| compound | symmetry | case | theory | result |
|---|---|---|---|---|
| Mg₂Cs₂Si₂O₇ | P-31m | - | HSE06 | volume per atom 12.9 Å³/atom |
| rock-salt VO | Fm-3m | on the r2SCAN+U structure | PBE0 | calculated minimum direct band gap 4.40 eV |
| SnSb₂Te₄ | R-3m | -2.4% (0001) biaxial strain | BEEF-vdW | lowest q = 0 optical phonon frequency ν_opt (minus sign if imaginary) 30.41 cm-1 |
| Mg₂BaO₃ | Immm | - | harmonic phonons in HSE06 (as a correction to r2SCAN's) | average vibrational frequency calculated with the HSE06 hybrid functional 323 cm-1; ZPE (HSE06) 60.1 meV/atom; lowest phonon frequency at cell-doubling wavevectors (HSE06, negative if imaginary) 58 cm-1; HSE06 maximum phonon frequency ω_max 626 cm-1; per-axis RMS thermal displacement of O atoms at 0 K from HSE06 0.0571 angstrom; HSE06 mean force constant of O 153 N/m |